Simulation summary

orthorhombic Ta<sub>3</sub>Nb<sub>4</sub>Au (Pmmm, orthorhombic) by r2SCAN → ε″ (interband, 3 eV) 15, ε″ (interband, 5 eV) 15
rhombohedral La<sub>2</sub>Ni<sub>5</sub>Zn<sub>2</sub> (R-3m, rhombohedral) by r2SCAN → ε″ (interband, 3 eV) 14, ε″ (interband, 5 eV) 6.8
Y2NiRhAl4 (Amm2) by r2SCAN → ε″ (interband, 3 eV) 10, ε″ (interband, 5 eV) 8.2
tetragonal Rh<sub>4</sub>IrPd (P4/mmm, tetragonal) by r2SCAN → ε″ (interband, 0.5 eV) 206, ε″ (interband, 0.75 eV) 92, ε″ (interband, 1 eV) 62, ε″ (interband, 1.25 eV) 51, ε″ (interband, 1.5 eV) 41, ε″ (interband, 2 eV) 28
AcIrAsO (P4/nmm) by r2SCAN → ε″ (interband, 3 eV) 5.7, ε″ (interband, 5 eV) 5.8
tetragonal ZrRh<sub>5</sub>In<sub>4</sub> (P4/mmm, tetragonal) by r2SCAN → ε″ (interband, 3 eV) 11, ε″ (interband, 5 eV) 12
hexagonal HfTaB<sub>4</sub> (P6/mmm, hexagonal) by r2SCAN → ε″ (interband, 3 eV) 11, ε″ (interband, 5 eV) 9.2
hexagonal BaPdBi (P-6m2, hexagonal) by r2SCAN+rVV10 → ε″ (interband, 0.5 eV) 4.4, ε″ (interband, 0.75 eV) 6.4, ε″ (interband, 1 eV) 26, ε″ (interband, 1.25 eV) 6.6, ε″ (interband, 1.5 eV) 2.0, ε″ (interband, 2 eV) 12
tetragonal HfRh<sub>4</sub>In<sub>3</sub> (I4/mmm, tetragonal) by r2SCAN → ε″ (interband, 3 eV) 14, ε″ (interband, 5 eV) 9.8
La2Au3Zn2 (Cmcm) by r2SCAN → ε″ (interband, 0.5 eV) 114, ε″ (interband, 0.75 eV) 65, ε″ (interband, 1 eV) 45, ε″ (interband, 1.25 eV) 30, ε″ (interband, 1.5 eV) 20, ε″ (interband, 2 eV) 14
monoclinic La<sub>4</sub>SiAsTe<sub>2</sub> (P2/m, monoclinic) by r2SCAN+rVV10 → ε″ (interband, 0.5 eV) 0.68, ε″ (interband, 0.75 eV) 0.41, ε″ (interband, 1 eV) 1.6, ε″ (interband, 1.25 eV) 6.0, ε″ (interband, 1.5 eV) 7.4, ε″ (interband, 2 eV) 5.2
cubic TiVMoRh (F-43m, cubic) by r2SCAN → ε″ (interband, 3 eV) 25, ε″ (interband, 5 eV) 12